First-principles data

## Sr6Ge5N2 (Pmmn)
r2SCAN results
mean force-constant self-term for Sr: 79 N/m
mean force-constant self-term for Ge: 119 N/m
mean force-constant self-term for N: 140 N/m

## Ca2MgN2 (P21/c)
r2SCAN results
mean force-constant self-term for Ca: 132 N/m
mean force-constant self-term for Mg: 161 N/m
mean force-constant self-term for N: 140 N/m